Crystal & Space group & Functional & Result \\
\hline
tetragonal SrAu2Si2 & I4/mmm & PBE & unit cell volume (10 atoms) 202.5 Å³ \\
rhombohedral Lu2SiSe & R-3m & PET-OMAD-S (machine-learned potential) & unit cell volume (hexagonal axes, Z = 3) 267.0 Å³ \\
BaFePdP2 & F222 & r2SCAN & unit cell volume 405.2 Å³; number of formula units Z 4 \\
tetragonal Fe3Co4Ga & P4/mmm & r2SCAN & unit cell volume 91.76 Å³; number of atoms in the cell 8; volume per atom 11.47 Å³ \\
orthorhombic ordered W0.5Mo0.5 & Ama2 & PBE & unit cell volume (16 atoms) 260.5 Å³; volume per atom 16.28 Å³ \\
monoclinic SnGe13 & Cm & GFN1-xTB (tight binding) & unit cell volume (Z = 2) 695.6 Å³; volume per atom 24.84 Å³ \\
NiV4S8 & P-1 & r2SCAN & unit cell volume 219.8 Å³; number of atoms in the cell 13 \\
hexagonal V3TaNb2C6 & P-6 & PET-OMAD-S (machine-learned potential) & unit cell volume (Z = 1) 131.5 Å³ \\
trigonal Li5Au4 & P-3m1 & LDA & unit cell volume 124.0 Å³; number of atoms in the cell 9; volume per atom 13.78 Å³ \\
tetragonal CoNi12Au3 & P4/mmm & r²SCAN+rVV10 & unit cell volume (16 atoms) 187.7 Å³; volume per atom 11.73 Å³ \\
rhombohedral YPdZn4 & R3m & r2SCAN & unit cell volume (hexagonal axes, Z = 3) 298.3 Å³ \\
triclinic La3GdW6O24 & P1 & r2SCAN & unit cell volume (Z = 1) 501.8 Å³ \\